DFT results

Ru0.25Ti0.75O2 (space group P42/mnm), disordered solid solution by r2SCAN → formation energy from the elements -2.76 eV atom⁻¹
Pt4 Sn1 Sr1 (space group F-43m) by BEEF-vdW → formation energy from the elements -0.58 eV atom⁻¹
Al3 Rh1 (space group Pm-3n) by SevenNet-0 (machine-learned potential) → formation energy from the elements -0.57 eV atom⁻¹
S3 Ta1 Tl1 (space group Pnma) by r2SCAN → formation energy from the elements -0.96 eV atom⁻¹
Ca2 Zn3 (space group Immm) by r2SCAN → formation energy from the elements -0.29 eV atom⁻¹
TaSn (space group F-43m) by HSE06 → formation energy from the elements 1.67 eV atom⁻¹
Ca4Y3ScSe8 (space group R-3m) by r2SCAN → formation energy from the elements -2.12 eV atom⁻¹
Mn2 Rh1 Se4 (space group C2/m) by r2SCAN → formation energy from the elements -0.68 eV atom⁻¹
Au4 Mg5 (space group P63/mcm) by r2SCAN → formation energy from the elements -0.54 eV atom⁻¹
Dy1 Ge2 Pt2 (space group P4/nmm) by r2SCAN → formation energy from the elements -0.94 eV atom⁻¹
Sb2Te3 (space group C2/m) by rev-vdW-DF2 → formation energy from the elements -0.07 eV atom⁻¹ [experiment: Sb2Te3 (rhombohedral, R-3m): formation enthalpy = -56.5 kJ/mol (298 K)]
Ac2 Cr1 O6 Sc1 (space group P21/c) by r2SCAN+U → formation energy from the elements -3.56 eV atom⁻¹
C30H24CdN4O8 (space group P-1) by r2SCAN+rVV10 → formation energy from the elements -0.29 eV atom⁻¹
Br1 Cl5 Rb2 Te1 (space group Cm) by r2SCAN+D3(BJ)-ATM (remark: doubtful: it includes the strain energy of another functional's geometry) → formation energy from the elements -1.51 eV atom⁻¹
C4H10Cl2N6O4Zn (space group P21/c) by r2SCAN+rVV10 → formation energy from the elements -0.72 eV atom⁻¹
C16H14FeN2O4S (space group P-1) by r2SCAN+rVV10 → formation energy from the elements -0.21 eV atom⁻¹
WMo2O6 (space group P-31m) by HSE06 → formation energy from the elements -1.91 eV atom⁻¹
In2 N4 Si1 Zn1 (space group Pc) by r2SCAN → formation energy from the elements -0.50 eV atom⁻¹
FeNi9Li2 (space group P4/mmm) by r2SCAN → formation energy from the elements -0.01 eV atom⁻¹
In1 N2 Zr4 (space group P63/mmc) by r2SCAN → formation energy from the elements -1.28 eV atom⁻¹
S3 Zn2 (space group P21) by r2SCAN+rVV10 → formation energy from the elements -0.75 eV atom⁻¹
Al3 Au1 La1 (space group I4mm) by r2SCAN → formation energy from the elements -0.72 eV atom⁻¹
N2 O19 Sc4 Si6 Zr2 (space group C2/m) by r2SCAN → formation energy from the elements -3.20 eV atom⁻¹
N8 Sc1 Zr7 (space group C2/m) by r2SCAN+rVV10 → formation energy from the elements -2.06 eV atom⁻¹